Q: What does DFT-PBEsol give for monoclinic NaAgCo2O4 (sodium silver cobalt oxide) (C2/m, monoclinic)?
A: The conventional cell volume (Z = 2) is 157.1 Å³.

Q: What does DFT-r2SCAN give for tetragonal Mg-Ta-Co-Ga compound MgTaCo4Ga2 (P4/mmm, tetragonal)?
A: The conventional cell volume is 100.1 Å³ and the number of formula units Z is 1.

Q: What does DFT-r2SCAN give for VRuIr6 (P4/mmm)?
A: The conventional cell volume (Z = 1) is 111.5 Å³.

Q: What does DFT-r2SCAN give for monoclinic In2AlB2As5 (Cm, monoclinic)?
A: The conventional cell volume (Z = 2) is 413.0 Å³ and the volume per atom is 20.65 Å³.

Task: estimate the DFT-PBEsol result for Sr2PdPtGe6 (Amm2).
Answer: conventional cell volume 404.9 Å³, number of atoms in the cell 20 and volume per atom 20.25 Å³

Q: What does MACE-MPA-0 (machine-learned potential) give for trigonal Ag-Cu-Bi compound Ag2CuBi (P3m1, trigonal)?
A: The conventional cell volume (Z = 1) is 83.32 Å³.

Q: What does DFT-r2SCAN give for orthorhombic Y2ZnS (yttrium zinc sulfide) (Cmcm, orthorhombic)?
A: The conventional cell volume (16 atoms) is 357.8 Å³.

Q: What does WC give for AlRhPdZn (F-43m)?
A: The conventional cell volume is 216.8 Å³ and the number of atoms in the cell is 16.

Task: estimate the DFT-r2SCAN result for Ba2Sr5Zn (Pbam).
Answer: conventional cell volume (Z = 2) 826.1 Å³

Q: What does DFT-PBEsol give for rhombohedral Mg-Rh-Pd-Ag compound Mg4RhPd2Ag (R-3m, rhombohedral)?
A: The conventional cell volume (hexagonal axes) is 377.9 Å³ and the number of formula units Z is 3.

Task: estimate the LAK result for trigonal SrLaAl2Si2 (strontium lanthanum aluminum silicide) (P-3m1, trigonal).
Answer: conventional cell volume (Z = 1) 145.4 Å³

Q: What does r2SCAN+rVV10 give for Li3YPu2Te6 (C2/m)?
A: The conventional cell volume (Z = 2) is 702.5 Å³.

Task: estimate the DFT-r2SCAN result for orthorhombic Na2Ba2C3O9 (Amm2, orthorhombic).
Answer: conventional cell volume (32 atoms) 490.9 Å³ and volume per atom 15.34 Å³

Task: estimate the PET-MAD-S 1.6 (machine-learned potential) result for tetragonal Y2ScInN4 (yttrium scandium indium nitride) (I-4m2, tetragonal).
Answer: conventional cell volume 214.4 Å³ and number of formula units Z 2

Q: What does DFT-r2SCAN give for hexagonal Lu-Pd-Sn compound LuPdSn (P-62m, hexagonal)?
A: The conventional cell volume (Z = 3) is 187.2 Å³.

Task: estimate the DFT-PBEsol result for rhombohedral Ba2PI (R-3m, rhombohedral).
Answer: conventional cell volume (hexagonal axes) 464.9 Å³ and number of formula units Z 3